Simulation summary

Compound & Symmetry & Method & Shortest Fe–Cl distance [angstrom] & Shortest Li–Cl distance [angstrom] & Shortest Cs–Cl distance [angstrom] \\
\hline
CsLiFe$_2$Cl$_6$ & P1 & r2SCAN+U+rVV10 & 2.28 & 2.32 & 3.41 \\